Computed values

r2SCAN with HSE06 band edges gives N on O's site in pre-perovskite PbTiO3 (space group I4/m) (site 8h at 0.03 0.6 0) a ZPL energy for electron capture by the 0 charge state of 2.56 eV, a ⟨ħω⟩ (e⁻ capture, initial q = 0) of 64 meV and a PL band maximum ħω_max for radiative capture of a CBM electron in charge state 0 of 1.61 eV.
r2SCAN with HSE06 band edges gives Li substituting for Cd (LiCd) in Na14Cd2O9 (space group P-3) (remark: further charges may be stable) a ZPL energy for electron capture by the 0 charge state of 1.24 eV, a relaxation energy for electron capture in charge state 0 of 0.82 eV, a ⟨ħω⟩ (e⁻ capture, initial q = 0) of 42 meV, a Huang–Rhys factor S (lower bound, electron capture, q = 0) of 19.6 and a classical ΔE_b for nonradiative electron capture at charge 0 of 0.05 eV.